Computed values

compound  space group  system  functional  remark  result
ZnTi(BO3)2  P2_1/c  B monovacancy, optimal growth conditions for forming the defect  r2SCAN with HSE06 band edges  -  formation energy with the Fermi level at midgap 3.16 eV
vanadium zinc nitride (V3Zn3N)  Fd-3m  -  r²SCAN  -  450 nm reflectance 50 %; 550 nm reflectance 49 %; 633 nm reflectance 50 %; 650 nm reflectance 52 %
BaCO3  R3m  +1% biaxial strain in the (0001) plane, other dimensions held  HSEsol  -  calculated min. direct gap 6.496 eV; E(ε) − E(0) 1.088 meV/atom; average of the two in-plane principal stresses (tension taken as positive) 1.651 GPa
NbZr2SiC4  P3m1  -  HSE06  -  density of electronic states g(E) within roughly 0.2 eV on either side of the Fermi level 0.352 states/eV per atom
strontium silver copper chloride (SrAg2CuCl6)  P1  -  r2SCAN+rVV10 shifted to the HSE06 gap  -  direct-transition absorption onset at α = 10 × 10⁴ cm⁻¹ 1.87 eV
nickel tin selenide (Ni5SnSe2)  I4/mmm  -  r2SCAN, with independent particles  -  193 nm k value of the film 1.41; film n at 193 nm 1.67
Ge2ON2  Pnnm  -  r²SCAN  -  ρ_calc 4.47 g/cm³; ΔE vs. competing phases 63 meV/atom; cohesive energy of the solid 4.63 eV atom⁻¹
Ca8Al3  P-1  (1-10) surface, ending in Ca over Ca and Ca2Al2  r²SCAN  -  surface energy σ 0.70 J m-2
magnesium cadmium zinc telluride (Mg2CdZn3Te6)  P3m1  -  PBEsol+D3  -  calculated band gap 1.27 eV
copper scandium chloride (CuScCl4)  I-4  -  LDA  -  effective mass of electrons 1.94 m0
OF2  Imm2  -  rev-vdW-DF2  -  formation energy -0.04 eV atom⁻¹
NaVOF4·H2O  Pna2_1  -  r2SCAN + SOC  -  spin splitting of the valence band 0.00 meV; spin-orbit-induced spin splitting in the conduction band 0.00 meV
Sr4Au3Al  Pmm2  -  r²SCAN  -  imaginary dielectric function ε_2 (interband only) at 0.5 eV 78; imaginary dielectric function ε_2 (interband only) at 0.75 eV 41; imaginary dielectric function ε_2 (interband only) at 1 eV 26; imaginary dielectric function ε_2 (interband only) at 1.25 eV 16; imaginary dielectric function ε_2 (interband only) at 1.5 eV 11; imaginary dielectric function ε_2 (interband only) at 2 eV 6.5
thallium manganese chloride (Tl6MnCl8)  Fm-3m  -  r2SCAN+U+rVV10  -  density of states effective mass for electrons 0.31 m0; effective DOS N_c (T = 300 K) 4.3e+18 per cm³; energy offset of the next same-spin conduction band 0.39 eV; separation between E_c↑ and E_c↓ 0.01 eV; hole eff. mass 0.65 m0; hole density-of-states effective mass 0.87 m0
amorphous Sn65In21Zn14 oxide  -  -  r2SCAN+rVV10  a learned potential made the glass  volumetric mass density 6.504 g/cm³; Young's modulus 120.210 GPa; mean coordination of the cations 5.609; average bond distance 2.076 Å; E_form -1.737 eV atom⁻¹
BaSr5Te6  C2/m  at 300 K  r2SCAN+rVV10  -  lattice contribution to the thermal conductivity along a within one grain of size 100 nm 4.7 W/m-K; lattice contribution to the thermal conductivity along b within one grain of size 100 nm 4.1 W/m-K; intragranular κ_lat along the c axis (grain size 100 nm) 4.7 W/m-K
BaZn  Pm-3m  -  LDA  -  density of electronic states g(E) within roughly 0.2 eV on either side of the Fermi level 0.776 states/eV per atom; avg. Fermi velocity v_F 6.028 10⁵ m/s
iridium gallium boride (Ir4Ga8B)  I4_1/acd  -  r²SCAN  -  imaginary dielectric function ε_2 (interband only) at 0.5 eV 22; imaginary dielectric function ε_2 (interband only) at 0.75 eV 17; imaginary dielectric function ε_2 (interband only) at 1 eV 11; imaginary dielectric function ε_2 (interband only) at 1.25 eV 8.4; imaginary dielectric function ε_2 (interband only) at 1.5 eV 6.8; imaginary dielectric function ε_2 (interband only) at 2 eV 17
ordered Sr0.5Ca0.5AuSb  Cm  -  LDA  -  average volume per atom 25.8 Å3/atom
rhodium silicide (Rh3Si7)  Im-3m  -  r²SCAN  -  volume-specific absorption cross-section σ_abs/V of a small sphere in H₂O (400–700 nm) 5.4 μm²/μm³; volume-specific absorption cross-section σ_abs/V of a small sphere in H₂O (700–1350 nm) 1.6 μm²/μm³
tantalum molybdenum boride (TaMo2B2)  P4/mbm  under biaxial strain of +1.6% in the (001) plane  HSE06  doubtful  E(ε) − E(0) 11.77 meV/atom
CaVP2O7  P2_1/c  -  r2SCAN+U  -  density of states effective mass for electrons 0.52 m0; effective DOS N_c (T = 300 K) 9.5e+18 per cm³; energy offset of the next same-spin conduction band 0.39 eV; hole density-of-states effective mass 28 m0; effective density of states in the valence band at 300 K 3.7e+21 per cm³; splitting between the top valence band and the next same-spin band 0.00 eV
GdSBr  P21/c  -  r2SCAN+rVV10  -  largest local spin moment inside an integration sphere 6.97 μB; energy difference E_non-AM − E_AM between the most stable non-altermagnetic and altermagnetic orders -0.5 meV per magnetic atom
RbAuH2F8  C2/m  -  r2SCAN+rVV10  -  ΔE_hull 38 meV/atom; cohesive energy of the solid 3.05 eV atom⁻¹; ρ_calc 4.23 g/cm³; formation energy E_f calculated with spin–orbit coupling (SOC) -1.701 eV atom⁻¹